| crystal | system | method | remark | adhesion energy between the two layers [J/m2] |
|---|---|---|---|---|
| Sb$_2$SeTe$_2$ | 2D sheet, bilayer, parallel stacking, Se over Te | PBE+D3(BJ) | - | 0.243 |
| HfSeTe | sheet, two layers, turned 180°, Te over Hf | vdW-DF2 | - | 0.222 |
| PtSSe | sheet, two layers, parallel, S over Se | PBE+D3(BJ) | - | 0.285 |
| Cd2AsBr | sheet, two layers, parallel, Cd over Br | PBE+D3(BJ) | - | 0.267 |
| SbGaSe2S | sheet, two layers, turned 180°, Se over S | HSEsol | doubtful: it includes the strain energy of another functional's geometry | 0.003 |
| tungsten diselenide | 2D sheet, bilayer, parallel stacking, Se over W | DFT (LDA) | - | 0.200 |
| ScSbSe$_2$Te | 2D sheet, bilayer, parallel stacking, Te over Se | MACE-MPA-0+D3(BJ) (machine-learned potential) | - | 0.256 |
| SnS2 | sheet, two layers, parallel, S over a deeper S | SevenNet-l3i5+D3(BJ) (machine-learned potential) | - | 0.337 |
| GaInSSe | 2D sheet, bilayer, parallel stacking, Se above a hollow site | PET-OMat-S+D3(BJ) (machine-learned potential) | - | 0.298 |
| InGaSe2 | sheet, two layers, turned 180°, Se over a hollow | DFT-PBEsol | doubtful: it includes the strain energy of another functional's geometry | 0.039 |
| MoSSe | 2D sheet, bilayer, 180° twist, S above a hollow site | PBE+D3(BJ) | - | 0.482 |
| GaInSTe | 2D sheet, bilayer, 180° twist, S above a hollow site | PET-OMat-S+D3(BJ) (machine-learned potential) | - | 0.303 |
| lead selenide | 2D sheet, 2L, θ = 180°, Pb atop Pb | rev-vdW-DF2 | - | 0.310 |
| GeBrI | 2D sheet, 2L, θ = 180°, I atop I | DFT (LDA) | - | 0.149 |
| C | sheet, two layers, parallel, C over a hollow | DFT (LDA) | - | 0.152 |
| SnSiCS | 2D sheet, 2L, θ = 180°, Sn atop S | PBE+D3(BJ) | - | 0.223 |
| molybdenum ditelluride | 2D sheet, 2L, θ = 180°, Te atop Te | rev-vdW-DF2 | - | 0.218 |
| BiInPBr | 2D sheet, bilayer, parallel stacking, Bi over Br | PBE+D3(BJ) | - | 0.297 |
| ordered In$_{0.5}$Ga$_{0.5}$S | 2D sheet, bilayer, 180° twist, S above a hollow site | DFT (LDA) | - | 0.144 |
| Bi2Te2Se | sheet, two layers, turned 180°, Te over Te | PET-MAD-S 1.6+D3(BJ) (machine-learned potential) | - | 0.183 |
| PbSrPI | 2D sheet, 2L, θ = 180°, Pb atop P | DFT (LDA) | - | 0.201 |
| antimony telluride | 2D sheet, 2L, θ = 180°, Te atop Te | MACE-MPA-0+D3(BJ) (machine-learned potential) | - | 0.277 |
| Sb$_2$Se$_2$Te | 2D sheet, 2L, θ = 180°, Se atop Se | PET-MAD-S 1.6+D3(BJ) (machine-learned potential) | - | 0.340 |
| Sb2SSeTe | 2D slab, bilayer, parallel stacking, Te over Sb | PET-OMAD-S+D3(BJ) (machine-learned potential) | - | 0.640 |
| ordered InSe$_{0.5}$S$_{0.5}$ | 2D sheet, bilayer, parallel stacking, Se over S | PET-OMAD-S+D3(BJ) (machine-learned potential) | - | 0.301 |
| germanium carbide | 2D sheet, bilayer, 180° twist, C above a hollow site | DFT (LDA) | - | 0.206 |
| molybdenum diselenide | 2D sheet, bilayer, parallel stacking, Se above a hollow site | SevenNet-l3i5+D3(BJ) (machine-learned potential) | - | 0.538 |
| WSTe | 2D sheet, 2L, θ = 180°, S atop W | DFT (LDA) | - | 0.237 |
| thallium(I) oxide | 2D sheet, 2L, θ = 180°, Tl atop Tl | PBEsol+D3(BJ) | - | 0.476 |
| Ga2SeS | sheet, two layers, turned 180°, S over a hollow | DFT (LDA) | - | 0.138 |
| indium monoselenide | 2D sheet, 2L, θ = 180°, Se atop In | PET-MAD-S 1.6+D3(BJ) (machine-learned potential) | - | 0.304 |
| Zn2AsBr | 2D slab, bilayer, parallel stacking, Br over Zn | PBE+D3(BJ) | - | 0.287 |